Simulation summary

* SnBiSr₂Se₅ [Cmc2₁]: r2SCAN+rVV10 energy above the hull (EAH) 60 meV per atom, atomization energy per atom 3.85 eV/atom, Fermi-level density of states 0.16 per eV per atom, unrenormalised electronic heat capacity coefficient 3.33 mJ/(mol K²), ρ_calc 5.77 g/cm³, ΔE_f with SOC -1.226 eV/atom
* SnIn₂Pd₉ [P4/mmm]: r2SCAN energy above the hull (EAH) 22 meV per atom, atomization energy per atom 4.23 eV/atom, Fermi-level density of states 0.67 per eV per atom, unrenormalised electronic heat capacity coefficient 18.8 mJ/(mol K²), ρ_calc 11.3 g/cm³, ΔE_f with SOC -0.477 eV/atom
* TaCaSbO₆ [P-31c]: r2SCAN C_V at 50 K 26.1 J/(mol K), C_V at 100 K 67.5 J/(mol K), C_V at 200 K 130.5 J/(mol K), C_V at 298 K 167.4 J/(mol K), C_V at 600 K 207.0 J/(mol K), C_V at 1000 K 217.8 J/(mol K)
* marcasite lithium superoxide (LiO2) [Pnnm]: r2SCAN, harmonic, at constant volume C_V(298 K) from r2SCAN harmonic phonons 56.7 J/(mol K)
* Al₈Cr₄Er [I4/mmm]: r2SCAN energy above the hull (EAH) 0.0 meV per atom, Fermi-level density of states 0.29 per eV per atom, unrenormalised electronic heat capacity coefficient 8.8 mJ/(mol K²), ρ_calc 4.69 g/cm³, net magnetic moment excluding 4f moments 0.00 μB per formula unit
* AuTe₂F [Cm]: r2SCAN+rVV10 energy above the hull (EAH) 85 meV per atom, atomization energy per atom 3.10 eV/atom, Fermi-level density of states 0.03 per eV per atom, unrenormalised electronic heat capacity coefficient 0.32 mJ/(mol K²), ρ_calc 8.00 g/cm³, ΔE_f with SOC -0.671 eV/atom
* amorphous Hf₁₇.₃Zr₁₀Y₇.₃O₆₅.₅: r2SCAN+rVV10 (remark: a learned potential made the glass) vibrational entropy at 300 K 2.43 k_B per atom, zero-point vibrational energy 66.0 meV per atom
* Sc3Au4Sn4 [Immm]: r2SCAN energy above the hull (EAH) 234 meV per atom, atomization energy per atom 4.02 eV/atom, Fermi-level density of states 0.29 per eV per atom, unrenormalised electronic heat capacity coefficient 7.6 mJ/(mol K²), ρ_calc 9.72 g/cm³, ΔE_f with SOC -0.497 eV/atom